Calculations on trigonal BiSiBO5 (space group P31, No. 144) with DFT (r2SCAN) yield a density of 6.12 g/cm³, an energy above competing phases of 37 meV/atom and a cohesive energy of 5.74 eV/atom.

With DFT (r2SCAN), we obtain for tetragonal Sn4Ag3PdBa2 (space group P-4m2, No. 115) a formation energy of -0.48 eV/atom.

Calculations on the (001) surface of Zr2Si (space group I4/mcm) with DFT (r2SCAN) yield a work function of 4.22 eV.

With DFT (r2SCAN), we obtain for Sr2CaRhO6 (space group Fm-3m) a largest spin moment within a sphere of 1.27 μB.